Calculations on the Fm-3m TiC (100)/Pa-3 MgSe2 (100) interface with r2SCAN+rVV10 yield a shortest interatomic distance across the interface of 2.08 Å and an interface dipole potential step ΔV of -0.67 eV.

With r2SCAN+rVV10, we obtain for PuSe2I2 [P-1] a V/N of 35.0 Å^3/atom.

Calculations on amorphous Nd2Zr2O7 on 4H-SiC with dielectric-dependent PBE0 (remark: a learned potential made the glass; 4f levels left out) yield a calculated insulator bandgap Eg of 5.540 eV.

Calculations on Ti6C4P [Cmcm] with r²SCAN yield a nearest-neighbour bond length d(Ti–C) of 2.05 Å and a nearest-neighbour bond length d(Ti–P) of 2.43 Å.

Calculations on NaSrAuSe2 [P2/c] with r2SCAN+rVV10 yield a VB1–VB2 splitting of 0.20 eV.

Calculations on Co3Fe(PO4)4 [Pm] with r2SCAN+U and HSE06 yield a C44 of 57.1 GPa, a C55 of 53.3 GPa, a C66 of 47.8 GPa, a C15 of -1.9 GPa, a C25 of -0.6 GPa and a C35 of -3.7 GPa.

With r²SCAN, we obtain for non-crystalline Sb50As12S22Se16 (remark: a learned potential made the glass) an ε(0) of 31.5.

Calculations on Cm(H2PO2)3·H2O [P-1] with r2SCAN+rVV10 yield a mean net atomic charge of curium from Bader analysis of 2.32 e, a ⟨q_Bader⟩(H) of -0.27 e, a ⟨q_Bader⟩(P) of 3.44 e and a ⟨q_Bader⟩(O) of -1.49 e.

With TASK, we obtain for Sr3PSb [Pmmn] a lowest photon energy hν with α ≥ 10 μm⁻¹ of 2.757 eV, a spectral reflectance at 589 nm of 22.83 %, a 589 nm refractive index of 2.828, an absorption index k at 589 nm of 0.079, a 193 nm refractive index of 1.780 and an absorption index k at 193 nm of 1.632.

Calculations on vanadium arsenide [P-6m2] with r²SCAN yield a mean imaginary part of the interband dielectric function from 800 to 2500 nm of 39.

Calculations on zircon-type calcium chromate with r²SCAN yield a Λ at κ_cum/κL = 0.5 (r2SCAN phonon BTE, 300 K) of 19.7 nm, an isotropic average of the lattice thermal conductivity tensor at room temperature without isotopic disorder (phonon Boltzmann equation, r2SCAN meta-GGA) of 5.40 W/m·K and a four-phonon contribution to the total scattering rate of heat-carrying phonons at room temperature (BTE, r2SCAN) of 16.4 %.

Calculations on HfPdAgCd [F-43m] with PBEsol yield a bulk modulus B of 142 GPa.